Within r²SCAN, HgPbMg2Te4 (space group C2/m, #12) is found to have an avg. NN distance at the Mg site (6 neighbors) of 2.990 Å.